First-principles data

Ta2MoSi2 (P4/mbm) by PET-OMAD-S (machine-learned potential) => isotropic shear modulus μ (Hill approximation) 114.3 GPa, Young's modulus (Voigt–Reuss–Hill average) 290.9 GPa, elastic stiffness constant C11 365.4 GPa, elastic stiffness constant C12 144.9 GPa, elastic stiffness constant C13 153.6 GPa, elastic stiffness constant C33 290.8 GPa
rhombohedral ordered Zn0.5Cd0.5Se (R3m, rhombohedral), periodic 1/1 multilayer by BLYP => isotropic shear modulus μ (Hill approximation) 17.83 GPa, Young's modulus (Voigt–Reuss–Hill average) 46.91 GPa, shear sound speed (polycrystalline) 1.906 km/s, Debye characteristic temperature from elastic data 208.2 K
tetragonal SnAgBa (P4/nmm, tetragonal) by PET-OMat-S (machine-learned potential) => isotropic shear modulus μ (Hill approximation) 12.53 GPa, Young's modulus (Voigt–Reuss–Hill average) 33.08 GPa, elastic stiffness constant C11 56.20 GPa, elastic stiffness constant C12 10.51 GPa, elastic stiffness constant C13 24.72 GPa, elastic stiffness constant C33 43.87 GPa
Ta3NbAs4 (C2) by r2SCAN => isotropic shear modulus μ (Hill approximation) 101.5 GPa, Young's modulus (Voigt–Reuss–Hill average) 257.2 GPa, highest zone-center phonon frequency of the computed cell 286.8 cm-1, ΔE_mix vs. I41md NbAs and I41md TaAs -1.690 meV per atom, VRH Poisson's ratio 0.267, polycrystalline longitudinal sound velocity 5.355 km/s
orthorhombic HgCd2SSe2 (Cmc21, orthorhombic) by PET-MAD-S 1.6 (machine-learned potential) => isotropic shear modulus μ (Hill approximation) 14.39 GPa, Young's modulus (Voigt–Reuss–Hill average) 39.42 GPa, VRH Poisson's ratio 0.370, polycrystalline longitudinal sound velocity 3.381 km/s, shear sound speed (polycrystalline) 1.536 km/s, Debye characteristic temperature from elastic data 169.9 K
monoclinic AlAsO4 (C2, monoclinic) by MACE-MPA-0 (machine-learned potential) => isotropic shear modulus μ (Hill approximation) 24.36 GPa, Young's modulus (Voigt–Reuss–Hill average) 49.51 GPa, highest zone-center phonon frequency of the computed cell 1007 cm-1, relative energy E_rel (reference: C2221 ordering) 147.8 meV per atom, VRH Poisson's ratio 0.016, polycrystalline longitudinal sound velocity 4.262 km/s
AlB6As7 (R3) by PET-OMat-S (machine-learned potential) => isotropic shear modulus μ (Hill approximation) 93.46 GPa, Young's modulus (Voigt–Reuss–Hill average) 220.3 GPa, elastic stiffness constant C11 246.9 GPa, elastic stiffness constant C12 49.62 GPa, elastic stiffness constant C13 43.31 GPa, elastic stiffness constant C33 261.9 GPa
trigonal Al3CuPd2 (P-3m1, trigonal) by PET-OMat-S (machine-learned potential) => isotropic shear modulus μ (Hill approximation) 37.56 GPa, Young's modulus (Voigt–Reuss–Hill average) 103.3 GPa, elastic stiffness constant C11 218.5 GPa, elastic stiffness constant C12 107.8 GPa, elastic stiffness constant C13 87.53 GPa, elastic stiffness constant C33 243.7 GPa
tetragonal ordered GaAs0.8Sb0.2 (I-4m2, tetragonal) by PET-OMat-S (machine-learned potential) => isotropic shear modulus μ (Hill approximation) 35.22 GPa, Young's modulus (Voigt–Reuss–Hill average) 87.28 GPa, elastic stiffness constant C11 108.4 GPa, elastic stiffness constant C12 19.80 GPa, elastic stiffness constant C13 39.34 GPa, elastic stiffness constant C33 87.69 GPa
monoclinic AlLaTeSe (Pm, monoclinic), periodic 3/3 multilayer by r2SCAN => isotropic shear modulus μ (Hill approximation) 33.48 GPa, Young's modulus (Voigt–Reuss–Hill average) 83.24 GPa, VRH Poisson's ratio 0.243, polycrystalline longitudinal sound velocity 4.193 km/s, shear sound speed (polycrystalline) 2.442 km/s, Debye characteristic temperature from elastic data 267.1 K
zircon-type ScVO4 (I41/amd) by r2SCAN => isotropic shear modulus μ (Hill approximation) 51.98 GPa, Young's modulus (Voigt–Reuss–Hill average) 141.1 GPa, energy relative to the I41/a phase -21.35 meV per atom, VRH Poisson's ratio 0.357, polycrystalline longitudinal sound velocity 7.895 km/s
tetragonal AlCo2Ta2P (I-42d, tetragonal) by SevenNet-0 (machine-learned potential) => isotropic shear modulus μ (Hill approximation) 32.57 GPa, Young's modulus (Voigt–Reuss–Hill average) 92.27 GPa, elastic stiffness constant C11 252.0 GPa, elastic stiffness constant C12 144.0 GPa, elastic stiffness constant C13 153.3 GPa, elastic stiffness constant C33 255.1 GPa
Co4PtCu (P-6) by PBEsol => isotropic shear modulus μ (Hill approximation) 90.86 GPa, Young's modulus (Voigt–Reuss–Hill average) 241.0 GPa, elastic stiffness constant C11 367.6 GPa, elastic stiffness constant C12 201.4 GPa, elastic stiffness constant C13 134.6 GPa, elastic stiffness constant C33 404.2 GPa
rhombohedral MoRbF6 (R-3, rhombohedral) by PET-OMat-S (machine-learned potential) => isotropic shear modulus μ (Hill approximation) 6.54 GPa, Young's modulus (Voigt–Reuss–Hill average) 16.99 GPa, elastic stiffness constant C11 27.83 GPa, elastic stiffness constant C12 11.82 GPa, elastic stiffness constant C13 6.04 GPa, elastic stiffness constant C33 24.89 GPa
trigonal Al4B2As5Sb (P3m1, trigonal) by PBEsol => isotropic shear modulus μ (Hill approximation) 41.86 GPa, Young's modulus (Voigt–Reuss–Hill average) 106.3 GPa, elastic stiffness constant C11 131.9 GPa, elastic stiffness constant C12 43.55 GPa, elastic stiffness constant C13 41.50 GPa, elastic stiffness constant C33 181.9 GPa
monoclinic SnCdPb2Se2S2 (Pm, monoclinic), periodic 1/1 multilayer by MACE-MPA-0 (machine-learned potential) => isotropic shear modulus μ (Hill approximation) 17.79 GPa, Young's modulus (Voigt–Reuss–Hill average) 47.13 GPa, highest zone-center phonon frequency of the computed cell 193.0 cm-1, VRH Poisson's ratio 0.325, polycrystalline longitudinal sound velocity 3.169 km/s, shear sound speed (polycrystalline) 1.614 km/s
monoclinic AlLuBr6 (C2, monoclinic) by rVV10 => isotropic shear modulus μ (Hill approximation) 8.63 GPa, Young's modulus (Voigt–Reuss–Hill average) 22.20 GPa, highest zone-center phonon frequency of the computed cell 278.6 cm-1, VRH Poisson's ratio 0.286
cubic AlLu3 (Pm-3m, cubic) by PET-OMAD-S (machine-learned potential) => isotropic shear modulus μ (Hill approximation) 42.55 GPa, Young's modulus (Voigt–Reuss–Hill average) 105.8 GPa, elastic stiffness constant C11 119.7 GPa, elastic stiffness constant C12 43.25 GPa, elastic stiffness constant C44 45.72 GPa, VRH Poisson's ratio 0.243
cubic AlCuRu (F-43m, cubic) by PET-OMat-S (machine-learned potential) => isotropic shear modulus μ (Hill approximation) 10.29 GPa, Young's modulus (Voigt–Reuss–Hill average) 30.18 GPa, elastic stiffness constant C11 157.9 GPa, elastic stiffness constant C12 144.8 GPa, elastic stiffness constant C44 13.96 GPa, VRH Poisson's ratio 0.466
monoclinic BaP4 (P21/c, monoclinic) by PBEsol => isotropic shear modulus μ (Hill approximation) 10.98 GPa, Young's modulus (Voigt–Reuss–Hill average) 30.14 GPa, VRH Poisson's ratio 0.372, polycrystalline longitudinal sound velocity 4.094 km/s, shear sound speed (polycrystalline) 1.848 km/s, Debye characteristic temperature from elastic data 206.9 K
trigonal Cd3HgS2Te2 (P3m1, trigonal) by PBEsol => isotropic shear modulus μ (Hill approximation) 13.94 GPa, Young's modulus (Voigt–Reuss–Hill average) 38.17 GPa, elastic stiffness constant C11 67.81 GPa, elastic stiffness constant C12 40.73 GPa, elastic stiffness constant C13 34.58 GPa, elastic stiffness constant C33 80.55 GPa
BaFeSbO6 (P312) by SevenNet-0 (machine-learned potential) => isotropic shear modulus μ (Hill approximation) 21.14 GPa, Young's modulus (Voigt–Reuss–Hill average) 57.36 GPa, elastic stiffness constant C11 122.9 GPa, elastic stiffness constant C12 77.15 GPa, elastic stiffness constant C13 46.13 GPa, elastic stiffness constant C33 66.84 GPa
tetragonal Al2In4Sb3As3 (P-4m2, tetragonal) by r2SCAN => isotropic shear modulus μ (Hill approximation) 28.53 GPa, Young's modulus (Voigt–Reuss–Hill average) 72.84 GPa, elastic stiffness constant C11 98.48 GPa, elastic stiffness constant C12 23.66 GPa, elastic stiffness constant C13 41.13 GPa
SrIr2SiGe (I4mm) by MACE-MPA-0 (machine-learned potential) => isotropic shear modulus μ (Hill approximation) 59.73 GPa, Young's modulus (Voigt–Reuss–Hill average) 145.2 GPa, elastic stiffness constant C11 212.4 GPa, elastic stiffness constant C12 70.22 GPa, elastic stiffness constant C13 47.48 GPa, elastic stiffness constant C33 89.53 GPa